- BaCaTa2O6 (Fm-3m, No. 225): DFT (PBEsol) unit-cell volume 526.2 Å³, number of formula units Z 4
- CsRbAu2I6 (Cm): HSEsol volume of the unit cell 838.6 Å³, number of formula units Z 2
- Mg2PtGe (P63/mmc, No. 194): r2SCAN meta-GGA cell volume V 140.9 Å³, number of formula units Z 2, volume per atom 17.61 Å³
- LaAgCdSb2 (P3m1, No. 156): PET-OMat-S (machine-learned potential) cell volume 145.9 Å³, number of formula units Z 1